Simulation summary

We ran r2SCAN+rVV10 on monoclinic FeSiO<sub>3</sub> [#14] and found that its formation energy is -2.35 eV per atom. Experimentally, FeSiO3 (P21/c) has a formation enthalpy of -286 kcal/mol (clinoferrosilite). When the tetragonal Ga<sub>2</sub>Te<sub>5</sub>(100)/tetragonal La<sub>2</sub>O<sub>2</sub>Te(101) interface is calculated with r2SCAN+rVV10 with HSE06 band edges, the ΔE<sub>v</sub> (Ga<sub>2</sub>Te<sub>5</sub> relative to La<sub>2</sub>O<sub>2</sub>Te) is -1.29 eV and the ΔE<sub>c</sub> (Ga<sub>2</sub>Te<sub>5</sub> relative to La<sub>2</sub>O<sub>2</sub>Te) is -2.41 eV. We ran r2SCAN+rVV10 on Cmcm ScGe2(001) on P-421c Pd4Se(100), fit 3 and found that its interfacial work of separation is 3.58 J m-2, its shortest interatomic distance across the interface is 2.34 Å and its contact potential difference is -0.703 eV. When orthorhombic Ti<sub>5</sub>Pd [#65] is calculated with HSE03 (remark: without LO-TO splitting), the ω<sub>max</sub>(Γ) is 284 cm⁻¹.